DFT-r2SCAN predicts that monoclinic C$_2$HfZr$_2$ [C2/c, No. 15] has a modulus of rigidity (G) of 116 GPa, a Young's modulus of elasticity of 284 GPa, a Poisson's ratio of 0.22, a calculated density of 8.26 g/cc, a bulk modulus −V(∂P/∂V) of 169 GPa and a universal anisotropy index A^U of 0.23.
DFT-r2SCAN gives Ba3Lu2O7 [I4/mmm] a modulus of rigidity (G) of 56.0 GPa, a Young's modulus of elasticity of 142 GPa, a Poisson's ratio of 0.27, a calculated density of 7.24 g/cc, a bulk modulus −V(∂P/∂V) of 102 GPa and a universal anisotropy index A^U of 0.23.
DFT-r2SCAN gives LiRhGeO4 [Imma] a modulus of rigidity (G) of 82 GPa and a Young's modulus of elasticity of 208 GPa.
DFT-r2SCAN gives NiRh2InB [P4/mmm] a modulus of rigidity (G) of 89.1 GPa, a Young's modulus of elasticity of 233 GPa, a Poisson's ratio of 0.31, a calculated density of 9.87 g/cc, a bulk modulus −V(∂P/∂V) of 204 GPa and a universal anisotropy index A^U of 0.47.
DFT-r2SCAN gives tetragonal F$_2$Fe$_2$OS$_2$Sr$_2$ [I4/mmm, No. 139] a modulus of rigidity (G) of 43.7 GPa, a Young's modulus of elasticity of 111 GPa, a Poisson's ratio of 0.27, a calculated density of 4.62 g/cc, a bulk modulus −V(∂P/∂V) of 76.1 GPa and a universal anisotropy index A^U of 0.29.
DFT-r2SCAN gives rhombohedral MgSb$_3$Zn$_3$ [R$\bar{3}$, No. 148] a modulus of rigidity (G) of 16.1 GPa, a Young's modulus of elasticity of 42.8 GPa, a Poisson's ratio of 0.33, a calculated density of 5.70 g/cc, a bulk modulus −V(∂P/∂V) of 41.0 GPa and a universal anisotropy index A^U of 0.47.
r²SCAN+U gives monoclinic Ba$_2$FeO$_4$ [P2$_1$/c, No. 14] a modulus of rigidity (G) of 30.4 GPa, a Young's modulus of elasticity of 79.0 GPa, a Poisson's ratio of 0.30, a calculated density of 5.51 g/cc, a bulk modulus −V(∂P/∂V) of 63.6 GPa and a universal anisotropy index A^U of 0.49.
DFT-r2SCAN gives TmB3O6 [Ibam] a modulus of rigidity (G) of 73.3 GPa and a Young's modulus of elasticity of 191 GPa.